Calculated properties

compound & space group & system & functional & remark & result \\
\hline
tetragonal HfPd$_6$In & P4/mmm & - & DFT-r2SCAN & - & energy above the convex hull 0.0 meV/atom; E$_{coh}$ 4.89 eV atom⁻¹; total density of states (TDOS) at E$_F$ 0.23 per eV per atom; bare Sommerfeld coefficient 4.32 mJ/(mol K²); crystallographic density D$_x$ 12.17 g/cm3; formation enthalpy with spin-orbit coupling -0.717 eV atom⁻¹ \\
monoclinic La$_6$SiAs$_2$Te$_3$ & C2/m & - & r2SCAN+rVV10 & - & energy above the convex hull 1 meV/atom; E$_{coh}$ 5.39 eV atom⁻¹; total density of states (TDOS) at E$_F$ 0.39 per eV per atom; bare Sommerfeld coefficient 11.0 mJ/(mol K²); crystallographic density D$_x$ 6.07 g/cm3; formation enthalpy with spin-orbit coupling -1.737 eV atom⁻¹ \\
orthorhombic VMo$_2$Si$_6$ & C222 & - & DFT-r2SCAN & - & energy above the convex hull 20 meV/atom; E$_{coh}$ 5.33 eV atom⁻¹; total density of states (TDOS) at E$_F$ 0.25 per eV per atom; bare Sommerfeld coefficient 5.22 mJ/(mol K²); crystallographic density D$_x$ 5.82 g/cm3 \\
tetragonal Sr$_2$SnGe$_2$ & P4/mbm & - & DFT-r2SCAN & - & energy above the convex hull 50 meV/atom; E$_{coh}$ 3.53 eV atom⁻¹; total density of states (TDOS) at E$_F$ 0.43 per eV per atom; bare Sommerfeld coefficient 5.05 mJ/(mol K²); crystallographic density D$_x$ 5.25 g/cm3; formation enthalpy with spin-orbit coupling -0.611 eV atom⁻¹ \\
tetragonal YAuBi$_2$ & P4/nmm & - & r2SCAN+rVV10 & - & energy above the convex hull 62 meV/atom; E$_{coh}$ 3.89 eV atom⁻¹; total density of states (TDOS) at E$_F$ 0.33 per eV per atom; bare Sommerfeld coefficient 3.08 mJ/(mol K²); crystallographic density D$_x$ 11.39 g/cm3; formation enthalpy with spin-orbit coupling -0.552 eV atom⁻¹ \\
Zr3NiRh2Zn3 & P-62m & - & DFT-r2SCAN & - & energy above the convex hull 30 meV/atom; E$_{coh}$ 4.72 eV atom⁻¹; total density of states (TDOS) at E$_F$ 0.66 per eV per atom; bare Sommerfeld coefficient 13.95 mJ/(mol K²); crystallographic density D$_x$ 8.30 g/cm3 \\
orthorhombic Zr$_5$Rh$_6$In & Immm & - & DFT-r2SCAN & - & energy above the convex hull 59 meV/atom; E$_{coh}$ 6.10 eV atom⁻¹; total density of states (TDOS) at E$_F$ 0.67 per eV per atom; bare Sommerfeld coefficient 19.0 mJ/(mol K²); crystallographic density D$_x$ 9.39 g/cm3 \\
amorphous Co56Al19Ga14Zr11 & - & - & DFT-r2SCAN & a learned potential made the glass & vibrational contribution to the entropy at 300 K 3.66 k_B per atom; phonon zero-point energy 36.5 meV/atom \\
tetragonal Ag$_2$MgAlSe$_4$ & I$\bar{4}$ & - & r2SCAN+rVV10 & - & energy above the convex hull 92 meV/atom; E$_{coh}$ 3.50 eV atom⁻¹; total density of states (TDOS) at E$_F$ 0.92 per eV per atom; bare Sommerfeld coefficient 17.36 mJ/(mol K²); crystallographic density D$_x$ 4.81 g/cm3 \\
tetragonal VFe$_4$Co & P4/mmm & - & DFT-r2SCAN & - & energy above the convex hull 20 meV/atom; E$_{coh}$ 4.81 eV atom⁻¹; total density of states (TDOS) at E$_F$ 0.50 per eV per atom; bare Sommerfeld coefficient 7.08 mJ/(mol K²); crystallographic density D$_x$ 7.78 g/cm3 \\
Mg2NiPd & P4/mmm & - & DFT-r2SCAN & - & energy above the convex hull 44 meV/atom; E$_{coh}$ 3.44 eV atom⁻¹; total density of states (TDOS) at E$_F$ 0.34 per eV per atom; bare Sommerfeld coefficient 3.16 mJ/(mol K²); crystallographic density D$_x$ 6.02 g/cm3 \\
tetragonal CaLa$_2$MgNi & P4/mmm & - & DFT-r2SCAN & - & energy above the convex hull 99 meV/atom; E$_{coh}$ 3.34 eV atom⁻¹; total density of states (TDOS) at E$_F$ 1.06 per eV per atom; bare Sommerfeld coefficient 12.55 mJ/(mol K²); crystallographic density D$_x$ 4.24 g/cm3 \\
orthorhombic La$_3$Se$_2$S & Immm & - & r2SCAN+rVV10 & - & energy above the convex hull 9 meV/atom; E$_{coh}$ 5.86 eV atom⁻¹; total density of states (TDOS) at E$_F$ 0.58 per eV per atom; bare Sommerfeld coefficient 8.28 mJ/(mol K²); crystallographic density D$_x$ 6.19 g/cm3 \\
trigonal FeCo$_2$Si$_6$ & P$\bar{3}$m1 & - & r2SCAN, harmonic, at constant volume & - & C$_V$(298 K) from r2SCAN harmonic phonons 191.7 J/(mol K) \\
tetragonal TiPtZn & P4mm & - & PBEsol+DMFT & - & Sommerfeld coefficient γ 8.442 mJ/(mol K²) \\
tetragonal V$_4$W$_5$ & I4/mmm & (110) surface plane, t$_{film}$ = 13.0 Å & PBEsol+DMFT & - & Sommerfeld coefficient γ 20.835 mJ/(mol K²) \\
cubic CaNi$_4$Bi$_{12}$ & Im$\bar{3}$ & - & r2SCAN+rVV10 & - & energy above the convex hull 17 meV/atom; E$_{coh}$ 3.18 eV atom⁻¹; total density of states (TDOS) at E$_F$ 0.51 per eV per atom; bare Sommerfeld coefficient 20.6 mJ/(mol K²); crystallographic density D$_x$ 10.42 g/cm3; formation enthalpy with spin-orbit coupling -0.056 eV atom⁻¹ \\
orthorhombic MnCrSb$_2$O$_8$ & Cmmm & - & r2SCAN+U & - & vibrational entropy at 50 K 7 J/(mol K); vibrational entropy at 100 K 35 J/(mol K); vibrational entropy at 200 K 114 J/(mol K); vibrational entropy at 298 K 190 J/(mol K); vibrational entropy at 600 K 364 J/(mol K); vibrational entropy at 1000 K 508 J/(mol K) \\
SmOCl & P4/nmm & - & DFT-r2SCAN & - & vibrational entropy at 50 K 7.5 J/(mol K); vibrational entropy at 100 K 25.8 J/(mol K); vibrational entropy at 200 K 58.5 J/(mol K); vibrational entropy at 298 K 82.8 J/(mol K); vibrational entropy at 600 K 131.4 J/(mol K); vibrational entropy at 1000 K 168.6 J/(mol K) \\
Ta2RuCo3Ni2 & Cmmm & - & PBEsol+DMFT & - & Sommerfeld coefficient γ 39.072 mJ/(mol K²) \\
Ca4YAg5 & P4/mmm & - & DFT-r2SCAN & - & energy above the convex hull 25 meV/atom; E$_{coh}$ 2.97 eV atom⁻¹; total density of states (TDOS) at E$_F$ 0.79 per eV per atom; bare Sommerfeld coefficient 18.5 mJ/(mol K²); crystallographic density D$_x$ 5.28 g/cm3 \\
NaSn2Cl5 & Pnnm & - & r2SCAN+rVV10 & - & C$_V$ at 50 K 85.6 J/(mol K); C$_V$ at 100 K 146.4 J/(mol K); C$_V$ at 200 K 182.4 J/(mol K); C$_V$ at 298 K 191.2 J/(mol K); C$_V$ at 600 K 197.6 J/(mol K); C$_V$ at 1000 K 199.2 J/(mol K) \\
rhombohedral Hf$_3$NbS$_8$ & R$\bar{3}$m & - & r2SCAN+rVV10 & - & energy above the convex hull 52 meV/atom; E$_{coh}$ 5.90 eV atom⁻¹; total density of states (TDOS) at E$_F$ 0.18 per eV per atom; bare Sommerfeld coefficient 5.2 mJ/(mol K²); crystallographic density D$_x$ 5.54 g/cm3; formation enthalpy with spin-orbit coupling -1.607 eV atom⁻¹ \\
monoclinic Co$_3$CuAl$_4$ & P2/m & under uniaxial strain of +2.4% in the [001] direction & PBEsol+DMFT & - & Sommerfeld coefficient γ 14.808 mJ/(mol K²) \\
rhombohedral Ca$_2$ZrSnO$_6$ & R3 & - & DFT-r2SCAN & - & vibrational entropy at 50 K 8 J/(mol K); vibrational entropy at 100 K 42 J/(mol K); vibrational entropy at 200 K 125 J/(mol K); vibrational entropy at 298 K 197 J/(mol K); vibrational entropy at 600 K 350 J/(mol K); vibrational entropy at 1000 K 472 J/(mol K) \\
orthorhombic Zr$_2$Pt$_3$Si$_4$ & Cmce & - & DFT-r2SCAN & - & energy above the convex hull 79 meV/atom; E$_{coh}$ 6.13 eV atom⁻¹; total density of states (TDOS) at E$_F$ 0.33 per eV per atom; bare Sommerfeld coefficient 6.93 mJ/(mol K²); crystallographic density D$_x$ 10.39 g/cm3; formation enthalpy with spin-orbit coupling -0.889 eV atom⁻¹ \\
orthorhombic Pd$_8$InGa$_2$ & Immm & (001) surface plane, t$_{film}$ = 12.1 Å & PBEsol+DMFT & - & Sommerfeld coefficient γ 4.86 mJ/(mol K²) \\
orthorhombic RhPt & Pmmn & - & DFT-r2SCAN & - & energy above the convex hull 11 meV/atom; E$_{coh}$ 5.58 eV atom⁻¹; total density of states (TDOS) at E$_F$ 1.60 per eV per atom; bare Sommerfeld coefficient 7.52 mJ/(mol K²); crystallographic density D$_x$ 17.05 g/cm3; formation enthalpy with spin-orbit coupling -0.021 eV atom⁻¹ \\
trigonal LaAl$_2$Si$_2$ & P$\bar{3}$m1 & - & a learned potential, quasi-harmonic to first order, at constant pressure, on a structure that the potential relaxed and DFT didn't & - & heat capacity at constant pressure at 300 K by a learned potential 112.0 J/(mol K) \\
tetragonal BiIn$_2$Se$_4$ & P4/nnc & - & r2SCAN+rVV10 & - & C$_V$ at 50 K 79.1 J/(mol K); C$_V$ at 100 K 131.6 J/(mol K); C$_V$ at 200 K 161.0 J/(mol K); C$_V$ at 298 K 168.0 J/(mol K); C$_V$ at 600 K 172.9 J/(mol K); C$_V$ at 1000 K 174.3 J/(mol K) \\
tetragonal TaMnNi$_{14}$ & P4/mmm & - & DFT-r2SCAN & - & energy above the convex hull 43 meV/atom; E$_{coh}$ 4.86 eV atom⁻¹; total density of states (TDOS) at E$_F$ 1.10 per eV per atom; bare Sommerfeld coefficient 41.4 mJ/(mol K²); crystallographic density D$_x$ 9.89 g/cm3; formation enthalpy with spin-orbit coupling -0.094 eV atom⁻¹ \\
CsCuIrCl6 & P312 & - & PBEsol+DMFT & - & Sommerfeld coefficient γ 46.026 mJ/(mol K²) \\